Simulation summary

## ZrCl3 [P63/mcm]
r2SCAN+rVV10 results
E_hull: 9 meV/atom
atomization energy per atom: 4.59 eV/atom
density of states at the Fermi level: 0.15 per eV per atom
γ_bare: 1.40 mJ/(mol K²)
calculated density: 3.13 g cm⁻³
experiment: ZrCl3 (phase not stated): density 3.05 g/cm³